Simulation summary

| Formula | Space group | Case | observed | Method | Remark | Result |
|---|---|---|---|---|---|---|
| orthorhombic Hf2NbIn | Cmcm | (221) surface plane | - | r2SCAN+rVV10 | - | work function Φ 4.36 eV |
| Fe5CuAl6 | Cmmm | - | - | r²SCAN | - | Fe 3d contribution to N(EF) in states per eV per Fe atom 0.48; Cu 3d contribution to N(EF) in states per eV per Cu atom 0.041; Al 3p contribution to N(EF) in states per eV per Al atom 0.095 |
| monoclinic Na2CoGeO4 | Pc | - | - | r2SCAN+U and HSE06 | - | static dielectric constant κ 5.9 |
| MgZnNiF6 | P-31c | at 300 K | - | r2SCAN+U | - | lattice thermal conductivity κL of an individual 100 nm crystallite along the a axis 4.8 W/m-K; lattice thermal conductivity along the b axis within a single 100 nm grain 4.8 W/m-K; intragrain lattice thermal conductivity along c for a grain size of 100 nm 4.4 W/m-K |
| Nb12InSb3 | Pmmm | - | - | r²SCAN | - | ħω_p 2.44 eV; RMS Fermi velocity 1.96 ×10⁵ m/s; λ × ρ0 19.4 ×10⁻¹⁶ Ω m²; minimum unscreened plasma frequency 2.29 eV; ωp,max 2.53 eV; ρ0λ along the best axis 18.2 ×10⁻¹⁶ Ω m² |
| tetragonal Cs5Se2I | I4/mcm | - | - | r2SCAN+rVV10 | - | average Bader volume per Cs atom 41.4 Å^3; average Bader volume per Se atom 47.8 Å^3; average Bader volume per I atom 60.8 Å^3 |
| tetragonal SrMgSb2 | P4/nmm | - | - | r2SCAN+rVV10 | - | colour parameter L* 55; CIELAB a* (+ red, − green) 1; CIELAB b* (+ yellow, − blue) -15; chroma in the CIE L*a*b* colour space 15 |
| tetragonal Ni2PtGe | P4/mmm | - | - | r²SCAN | - | interband part of Im ε(ω) at a photon energy of 3 eV 13; interband part of Im ε(ω) at a photon energy of 5 eV 8.4 |
| Mg2Ni4Cr3Mo3O24 | Amm2 | - | - | r²SCAN | - | ρ_calc 4.24 g/cm³; energy relative to competing phases 17 meV/atom; E_coh 5.21 eV/atom |
| orthorhombic ordered In0.5Al0.5P0.5As0.5 | Pmm2 | +0.75% uniaxial strain along [001] | - | GW (G0W0@HSE06) | - | calculated min. direct gap 1.877 eV |
| KNO3 | R32 | - | - | SevenNet-0 (machine-learned potential) | without LO-TO splitting | highest phonon wavenumber at q = 0 (without LO–TO splitting) 1326 cm⁻¹ |
| monoclinic Li2MgPt2O6 | C2/m | - | - | r²SCAN | - | effective electron mass at 6° to the a direction 1.8 m_e; b-axis electron effective mass 2.0 m_e; effective electron mass at 6° to the ab-plane normal 4.6 m_e |
| orthorhombic ordered In0.5Ga3.5Sn | Cmmm | - | - | r²SCAN | - | principal EFG component Vzz at the In site 6.86 ×10²¹ V/m²; In-site field-gradient asymmetry parameter 0.20; unsigned quadrupole coupling constant (QCC) of In 128 MHz; frequency of the uppermost In NQR line 21.3 MHz; principal EFG component Vzz at the Sn site 2.57 ×10²¹ V/m²; Sn-site field-gradient asymmetry parameter 0.63 |
| trigonal FeCrIrO6 | P-31c | - | - | r2SCAN+U | - | n(Fe 3d) per atom summed over filled states 5.6; EF-referenced center of mass of the occupied Fe 3d partial DOS -6.69 eV; n(Cr 3d) per atom summed over filled states 4.0; EF-referenced center of mass of the occupied Cr 3d partial DOS -2.79 eV; n(Ir 5d) per atom summed over filled states 6.2; EF-referenced center of mass of the occupied Ir 5d partial DOS -5.02 eV |
| cubic CaAl2La | Fm-3m | - | - | PBEsol | - | Debye temperature derived from elastic moduli 326.1 K |
| trigonal WSeS | P-3m1 | (0001) surface plane, S-terminated, with W, S and Se beneath, from the bulk band edges | - | HSE06 | - | valence band maximum below the vacuum level 5.36 eV |
| triclinic CuMn2(PO4)3 | P-1 | - | - | r2SCAN+U | - | cell volume per atom 11.5 Å³ per atom |
| cubic Kr | Im-3m | - | Kr (solid, Fm-3m): band gap = 11.62 eV (4.2 K, exciton absorption series limit) | HSE06+D3 | - | calculated band gap 8.63 eV |
| orthorhombic BiPS4 | Ibca | - | - | r2SCAN+rVV10 | - | pressure derivative of the band gap -31.7 meV/GPa; calculated volume deformation potential of the band gap aV 0.92 eV; calculated change in the smallest direct energy gap per unit volumetric strain 1.12 eV; bulk modulus 29.0 GPa |
| MnPd4 | Cmmm | (100) surface | - | r²SCAN | - | surface energy per unit area 1.75 J m⁻² |
| monoclinic Ag4HgGe2S7 | Cc | Ag vacancy, site 4a at 0.21 0.31 0.07, in the growth that favours it most | - | r2SCAN with HSE06 band edges | - | formation energy in the +1 charge state with the Fermi level at the valence band maximum 0.38 eV; formation energy in the -1 charge state with the Fermi level at the valence band maximum 1.19 eV |
| cubic GeV4S8 | F-43m | (100) surface plane, terminated by 2 S, with 2 S and 2 V beneath | - | r²SCAN | - | surface energy per unit area 0.39 J m⁻² |
| Hf2ZrTiN2 | Amm2 | - | - | PBEsol | without LO-TO splitting | highest phonon wavenumber at q = 0 (without LO–TO splitting) 584 cm⁻¹ |
| Ca3N2 | R-3c | - | - | r²SCAN | - | static dielectric constant κ 15.5 |